amorphous (In2O3)0.351(SnO2)0.649 / r2SCAN with HSE06's shift (remark: a learned potential made the glass) / refractive index at 633 nm: 2.116
NaBiIn2Br6 (sodium bismuth indium bromide) (space group P2_1/c) / r2SCAN+rVV10 / formation energy: -1.0 eV/atom
Y3Pd2Cu intermetallic (space group P2_1/m) / r2SCAN / plasma frequency: 2.89 eV / rms Fermi velocity: 3.11 ×10⁵ m/s / resistivity times mean free path: 19.8 ×10⁻¹⁶ Ω m² / lowest plasma frequency: 2.48 eV / highest plasma frequency: 3.35 eV / resistivity times mean free path along best axis: 15.2 ×10⁻¹⁶ Ω m²
I4/mcm Mo5Si3(110)/Fm-3m BaF2(110) Schottky contact / r2SCAN+rVV10 with HSE06 band edges (remark: this method failed a lab check: a barrier's change between two metals on one substrate) / electron barrier: 2.84 eV / hole barrier: 6.00 eV
La5YMg4 intermetallic (space group P4/mmm) / r2SCAN / magnetisation: 0.026 T / spin polarisation at Fermi level: 4 %
strontium selenite (SrSeO3) (space group P2_1/c), point defect Cl_O, Wyckoff position 4e at (0.35, -0.06, 0.77) / r2SCAN+rVV10 with HSE06 band edges / unpaired electrons (charge +1): 0.00 / unpaired electrons (charge 0): 1 / unpaired electrons (charge -1): 0.00
Ag5Al4 intermetallic (space group C2/m) / r2SCAN / absorption of a small sphere in water (400 to 700 nm): 12 μm²/μm³ / absorption of a small sphere in water (700 to 1350 nm): 3.2 μm²/μm³
Zr3Ta2Ga3 (space group P63/mcm) / r2SCAN / states at Fermi level with spin-orbit coupling: 0.38 per eV per atom
MgCuP (magnesium copper phosphide) (space group Pnma), point defect Cu_Mg, defect formation energy minimized over growth conditions / r2SCAN with HSE06 band edges / formation energy with Fermi level in mid gap: 0.55 eV
C (space group Fd-3m), Br on C's site / HSE06 / transition level above valence band (+3/+2): 0.40 eV / transition level below conduction band (+3/+2): 4.91 eV / transition level above valence band (+2/+1): 1.55 eV / transition level below conduction band (+2/+1): 3.75 eV / transition level above valence band (+1/0): 3.05 eV / transition level below conduction band (+1/0): 2.25 eV
ScCu4Si2 (scandium copper silicide) (space group P4_2/mnm) / r2SCAN / bulk modulus: 139 GPa
CsAs3O8 (space group C2/c), 300 K / r2SCAN / frequency below which heat is carried (50%): 70 cm-1 / frequency below which heat is carried (90%): 316 cm-1
KMgAs (potassium magnesium arsenide) (space group P4/nmm) / HSE06 / computed band gap: 2.0 eV
Cu3Be intermetallic (space group P4/mmm) / r2SCAN / formation energy: 0.0 eV/atom
InAlP2 (indium aluminum phosphide) (space group I-42d) / PBE / volume: 23 Å³/atom
Cs2UO2(NO3)4 (space group P21/c) / r2SCAN+rVV10 / bulk modulus: 22 GPa
HfZr8 intermetallic (space group P6/mmm) / r2SCAN / nearest neighbours (Zr–Zr): 2.89 Å / nearest neighbours (Hf–Hf): 3.15 Å
interface of Cd0.5625Mg0.4375S0.375Se0.625 with Cd0.3125Mg0.6875S0.875Te0.125 on a (001) InP substrate / HSE06 with spin–orbit coupling / electron barrier from the first layer into the second: 0.368 eV / hole barrier from the first layer into the second: -0.033 eV / computed first layer's gap: 2.413 eV / computed second layer's gap: 2.748 eV
Zr2Ni12P7 (zirconium nickel phosphide) (space group P-6) / r2SCAN / formation energy: -0.8 eV/atom
ZrPdSn (space group Pnma) / HSE06 / computed band gap: 0.0 eV
K4(H2P2O7)2·H2O (space group C2/c) / r2SCAN / mean Bader basin volume (K): 20.4 Å³ / mean Bader basin volume (H): 1.5 Å³ / mean Bader basin volume (P): 3.0 Å³ / mean Bader basin volume (O): 18.3 Å³
Zr5Ti7O24 (zirconium titanium oxide) (space group Pc) / r2SCAN shifted to the HSE06 gap / onset of direct absorption at 1 per μm: 4.92 eV / computed onset above band gap: 0.08 eV / onset of direct absorption at 10 per μm: 5.05 eV / direct absorption at 589 nm: 0.00 per μm / efficiency of an ideal solar cell 0.5 μm thick by direct absorption: 0.0 %
RhPdNiAl intermetallic (space group F-43m), (110) face, thickness t = 4.2 Å / PBEsol / mean distance to the nearest neighbour: 2.481 Å / distance between the film's outermost nuclei: 2.227 Å / shortest distance between two atoms: 2.457 Å
Mg4In5Al intermetallic (space group P4/m) / r2SCAN / bulk modulus: 48 GPa